DFT results

With r2SCAN+rVV10, we obtain for rhombohedral SrCa2N in R-3m, rhombohedral an electrons per atom (filled shells, N 2p) of 4.9 and a band centre from the Fermi level (filled shells, N 2p) of -2.02 eV.
With DFT-HSE06, we obtain for TiZn in P4/nmm (remark: doubtful) a density of states within about 0.2 eV of the Fermi level of 0.667 states/eV per atom and a mean Fermi velocity of 3.333 10⁵ m/s.
With r2SCAN+U and HSE06, we obtain for Fe3F8·2H2O in P-1 a strongest infrared line of 3647 cm-1, a strongest infrared line's intensity of 1787 km/mol, a total infrared intensity of 8439 km/mol and a highest polar longitudinal frequency of 3674 cm-1.
With DFT-HSE06, we obtain for PaI4 in C2/c a calculated band gap of 2.9 eV.